silver zinc indium selenide (AgZnInSe₃) (space group Cm), point defect Sr_Ag
functional: r2SCAN+rVV10 with HSE06 band edges
transition level above valence band (+1/0): 0.94 eV
transition level below conduction band (+1/0): 0.01 eV

potassium indium neptunium oxide (K₃InNp₂O₉) (space group P3̄m1)
functional: HSE06 hybrid DFT
theoretical least direct gap: 3.51 eV

calcium copper germanide (CaCu₂Ge₂) (space group I4/mmm), mobile electrons
functional: r2SCAN + SOC
remark: The undoped crystal's own electrons and holes change the coefficient by 10 μV/K or more up to 10²¹ per cm³ at 300 K, up to 10²¹ at 600 K and up to 10²¹ at 900 K, and the second set's often at heavier doping and lower temperature too. Those values, of which some even have their sign reversed, hang on the overlap, and on giving electrons and holes the same relaxation time. r2SCAN can close a real gap
Seebeck coefficient at 600 K (doping 1e+18 per cm³): 4 μV/K
Seebeck coefficient at 600 K (doping 1e+19 per cm³): 4 μV/K
Seebeck coefficient at 600 K (doping 1e+20 per cm³): 4 μV/K
Seebeck coefficient at 600 K (doping 1e+21 per cm³): 4 μV/K

Zr-Ta-Fe compound Zr₂Ta₃Fe (space group P6₃/mmc)
functional: r2SCAN meta-GGA
site moments (Zr): -0.14 μB
site moments (Ta): -0.14 μB
site moments (Fe): 1.56 μB

barium iron selenide (BaFe₂Se₃) (space group Pm)
functional: r2SCAN+rVV10
formation energy: -1.09 eV per atom

barium copper manganese selenide (BaCuMnSe₃) (space group Cmcm)
functional: r2SCAN meta-GGA
states at the Fermi level per eV per atom of its element (Ba 5d): 0.11
states at the Fermi level per eV per atom of its element (Cu 3d): 0.54
states at the Fermi level per eV per atom of its element (Mn 3d): 0.32
states at the Fermi level per eV per atom of its element (Se 4p): 0.61

ordered Mg₀.₅Zn₀.₅Se₀.₇₅Te₀.₂₅ (space group P3m1)
functional: DFT (PBEsol)
remark: doubtful
static dielectric constant: 9.4

WNa₅O₄N (space group Cmc2₁), mobile electrons
functional: r2SCAN + SOC
Seebeck coefficient at 900 K (doping 1e+18 per cm³): -764 μV/K
Seebeck coefficient at 900 K (doping 1e+19 per cm³): -566 μV/K
Seebeck coefficient at 900 K (doping 1e+20 per cm³): -368 μV/K
Seebeck coefficient at 900 K (doping 1e+21 per cm³): -174 μV/K

R-3m RbErO2(10-14) on C2/c Nb2O5(111)
functional: r2SCAN+rVV10 with HSE06 band edges
remark: 4f levels left out
valence offset (film less substrate): 2.16 eV
conduction offset (film less substrate): 3.14 eV

Ni-Cu-In compound NiCuIn₄ (space group P4/mmm), pressure: 1.5 GPa
functional: PET-MAD-S 1.6 (machine-learned potential)
lowest optical phonon at the zone centre (negative if imaginary): 69.83 cm⁻¹

zirconium nitride (Zr₂N) (space group P4₂/mnm), (001) face, Zr₂N termination above Zr₂N
functional: r2SCAN meta-GGA
tensile surface stress averaged over directions: 0.9 N/m

SnCuSbS₄ (space group Imma)
functional: HSE06 hybrid DFT
theoretical band gap: 0.00 eV